First-principles data

Formula; Symmetry; Functional; Result
LiCr3O8; C2/m; r2SCAN+U shifted to the HSE06 gap; "n∞ 2.26; electronic contribution to the dielectric constant 5.13; refractive index at 589 nm 2.40; long-wavelength Δn 0.049; birefringence at 589 nm 0.085; Vd 11"
chromium arsenate; No. 62; r2SCAN+U shifted to the HSE06 gap; "n∞ 1.95; electronic contribution to the dielectric constant 3.79; refractive index at 589 nm 1.99; long-wavelength Δn 0.047; birefringence at 589 nm 0.051; Vd 33"
Mg2CrF6; P42/mnm; r2SCAN+U shifted to the HSE06 gap; "n∞ 1.42; electronic contribution to the dielectric constant 2.03; refractive index at 589 nm 1.43; long-wavelength Δn 0.011; birefringence at 589 nm 0.011; Vd 98"
C15H9F5N2O2; P-1; r2SCAN+rVV10 shifted to the HSE06 gap; "n∞ 1.76; electronic contribution to the dielectric constant 3.09; refractive index at 589 nm 1.81; long-wavelength Δn 0.422; birefringence at 589 nm 0.480; Vd 21"
PbHfS3; No. 62; r2SCAN shifted to the HSE06 gap; "n∞ 2.78; electronic contribution to the dielectric constant 7.73; refractive index at 589 nm 3.05; long-wavelength Δn 0.115; birefringence at 589 nm 0.166; direct-transition absorption onset at α = 1 × 10⁴ cm⁻¹ 2.62 eV"
Cs3TiF7; No. 127; r2SCAN shifted to the HSE06 gap; "n∞ 1.54; electronic contribution to the dielectric constant 2.36; refractive index at 589 nm 1.55; long-wavelength Δn 0.005; birefringence at 589 nm 0.005; Vd 64"
Tl4GeSe4; No. 15; r2SCAN+rVV10 shifted to the HSE06 gap; "n∞ 3.13; electronic contribution to the dielectric constant 9.83; refractive index at 589 nm 4.07; long-wavelength Δn 0.137; birefringence at 589 nm 0.471; direct-transition absorption onset at α = 1 × 10⁴ cm⁻¹ 1.93 eV"
Pd2HfF8; No. 12; r2SCAN shifted to the HSE06 gap; "n∞ 1.70; electronic contribution to the dielectric constant 2.89; refractive index at 589 nm 1.75; long-wavelength Δn 0.203; birefringence at 589 nm 0.268; Vd 19"
C16H17ClO; No. 2; r2SCAN+rVV10 shifted to the HSE06 gap; "n∞ 1.78; electronic contribution to the dielectric constant 3.17; refractive index at 589 nm 1.83; long-wavelength Δn 0.367; birefringence at 589 nm 0.434; Vd 21"
AgTiF6; No. 12; r2SCAN+rVV10 shifted to the HSE06 gap; "n∞ 1.71; electronic contribution to the dielectric constant 2.91; refractive index at 589 nm 1.77; long-wavelength Δn 0.144; birefringence at 589 nm 0.191; Vd 13"
CsAcTiS4; P21/m; r2SCAN+rVV10 shifted to the HSE06 gap; "n∞ 2.19; electronic contribution to the dielectric constant 4.81; refractive index at 589 nm 2.31; long-wavelength Δn 0.099; birefringence at 589 nm 0.125; Vd 13"
KBaRhH6; No. 216; r2SCAN shifted to the HSE06 gap; "n∞ 1.88; electronic contribution to the dielectric constant 3.54; refractive index at 589 nm 1.93; Vd 24; direct-transition absorption onset at α = 1 × 10⁴ cm⁻¹ 4.48 eV; calculated absorption onset relative to the band gap 0.15 eV"
CsTb2Ag3Te5; Cmcm; r2SCAN+rVV10 shifted to the HSE06 gap; "n∞ 2.89; electronic contribution to the dielectric constant 8.37; refractive index at 589 nm 3.56; long-wavelength Δn 0.162; birefringence at 589 nm 0.219; direct-transition absorption onset at α = 1 × 10⁴ cm⁻¹ 2.08 eV"
KMg2AlF8; No. 12; r2SCAN shifted to the HSE06 gap; "n∞ 1.35; electronic contribution to the dielectric constant 1.83; refractive index at 589 nm 1.36; long-wavelength Δn 0.011; birefringence at 589 nm 0.012; Vd 120"
C12H15ClN2O5; No. 2; r2SCAN+rVV10 shifted to the HSE06 gap; "n∞ 1.76; electronic contribution to the dielectric constant 3.10; refractive index at 589 nm 1.81; long-wavelength Δn 0.473; birefringence at 589 nm 0.549; Vd 20"
Na2Mg3F8; No. 12; r2SCAN shifted to the HSE06 gap; "n∞ 1.33; electronic contribution to the dielectric constant 1.77; refractive index at 589 nm 1.33; long-wavelength Δn 0.008; birefringence at 589 nm 0.008; Vd 120"
(H3O)2H2P2O6; No. 56; r2SCAN+rVV10 shifted to the HSE06 gap; "n∞ 1.55; electronic contribution to the dielectric constant 2.40; refractive index at 589 nm 1.56; long-wavelength Δn 0.019; birefringence at 589 nm 0.018; Vd 68"
PtAuF6; No. 2; r2SCAN shifted to the HSE06 gap; "n∞ 1.96; electronic contribution to the dielectric constant 3.86; refractive index at 589 nm 2.12; long-wavelength Δn 0.228; birefringence at 589 nm 0.352; direct-transition absorption onset at α = 1 × 10⁴ cm⁻¹ 2.41 eV"
FrGa3; I-4m2; r2SCAN shifted to the HSE06 gap; "n∞ 5.36; electronic contribution to the dielectric constant 28.7; refractive index at 589 nm 4.70; long-wavelength Δn 0.803; birefringence at 589 nm 1.371; direct-transition absorption onset at α = 1 × 10⁴ cm⁻¹ 0.62 eV"
La2Br5; No. 11; r2SCAN+rVV10 shifted to the HSE06 gap; "n∞ 2.30; electronic contribution to the dielectric constant 5.28; refractive index at 589 nm 1.98; long-wavelength Δn 0.298; birefringence at 589 nm 0.114; direct-transition absorption onset at α = 1 × 10⁴ cm⁻¹ 1.18 eV"
Cs2BiCuBr6; Fm-3m; r2SCAN+rVV10 shifted to the HSE06 gap; "n∞ 2.28; electronic contribution to the dielectric constant 5.18; refractive index at 589 nm 2.54; direct-transition absorption onset at α = 1 × 10⁴ cm⁻¹ 2.83 eV; calculated absorption onset relative to the band gap 1.22 eV; direct-transition absorption onset at α = 10 × 10⁴ cm⁻¹ 2.88 eV"
InSb3Te6; No. 11; r2SCAN+rVV10 shifted to the HSE06 gap; "n∞ 4.84; electronic contribution to the dielectric constant 23.4; refractive index at 589 nm 5.13; long-wavelength Δn 0.873; birefringence at 589 nm 0.781; direct-transition absorption onset at α = 1 × 10⁴ cm⁻¹ 0.69 eV"
Ba2SrHf2O7; No. 139; r2SCAN shifted to the HSE06 gap; "n∞ 1.96; electronic contribution to the dielectric constant 3.84; refractive index at 589 nm 1.99; long-wavelength Δn 0.022; birefringence at 589 nm 0.024; Vd 41"
C12H8Cl2N2O5; No. 2; r2SCAN+rVV10 shifted to the HSE06 gap; "n∞ 1.83; electronic contribution to the dielectric constant 3.36; refractive index at 589 nm 1.90; long-wavelength Δn 0.479; birefringence at 589 nm 0.546; direct-transition absorption onset at α = 1 × 10⁴ cm⁻¹ 3.40 eV"
AgIn3As2S2; No. 115; r2SCAN+rVV10 shifted to the HSE06 gap; "n∞ 3.02; electronic contribution to the dielectric constant 9.14; refractive index at 589 nm 3.07; long-wavelength Δn 0.062; birefringence at 589 nm 0.011; direct-transition absorption onset at α = 1 × 10⁴ cm⁻¹ 0.71 eV"
RbAg2Br3; Cmcm; r2SCAN+rVV10 shifted to the HSE06 gap; "n∞ 1.88; electronic contribution to the dielectric constant 3.54; refractive index at 589 nm 1.94; long-wavelength Δn 0.045; birefringence at 589 nm 0.050; Vd 19"
ZrS2Br2; No. 2; r2SCAN+rVV10 shifted to the HSE06 gap; "n∞ 2.30; electronic contribution to the dielectric constant 5.27; refractive index at 589 nm 2.44; long-wavelength Δn 0.080; birefringence at 589 nm 0.110; direct-transition absorption onset at α = 1 × 10⁴ cm⁻¹ 2.36 eV"
Li3Cu2FeO6; C2/m; r2SCAN+U shifted to the HSE06 gap; "n∞ 2.44; electronic contribution to the dielectric constant 5.93; refractive index at 589 nm 2.77; long-wavelength Δn 0.199; birefringence at 589 nm 0.256; direct-transition absorption onset at α = 1 × 10⁴ cm⁻¹ 2.42 eV"
RbLiPuCl6; No. 163; r2SCAN+rVV10 shifted to the HSE06 gap; "n∞ 1.69; electronic contribution to the dielectric constant 2.85; refractive index at 589 nm 1.73; long-wavelength Δn 0.044; birefringence at 589 nm 0.056; Vd 22"
LaSbS3; P21/c; r2SCAN+rVV10 shifted to the HSE06 gap; "n∞ 2.68; electronic contribution to the dielectric constant 7.16; refractive index at 589 nm 2.91; long-wavelength Δn 0.076; birefringence at 589 nm 0.092; direct-transition absorption onset at α = 1 × 10⁴ cm⁻¹ 2.77 eV"
Rb2TaCl6; No. 139; r2SCAN+rVV10 shifted to the HSE06 gap; "n∞ 1.82; electronic contribution to the dielectric constant 3.32; refractive index at 589 nm 1.85; long-wavelength Δn 0.028; birefringence at 589 nm 0.015; direct-transition absorption onset at α = 1 × 10⁴ cm⁻¹ 1.62 eV"
CsCaCuCl4; No. 11; r2SCAN+rVV10 shifted to the HSE06 gap; "n∞ 1.74; electronic contribution to the dielectric constant 3.02; refractive index at 589 nm 1.76; long-wavelength Δn 0.041; birefringence at 589 nm 0.044; Vd 42"